First-principles data

Calculations on Ba2CaSe3 (space group P-3m1) with DFT (PBEsol) yield a cell volume V (Z = 1) of 190.1 Å³ and a volume per atom of 31.68 Å³.
Calculations on chalcopyrite magnesium germanium phosphide with DFT (PBEsol) yield a cell volume V of 350.7 Å³ and a number of atoms in the cell of 16.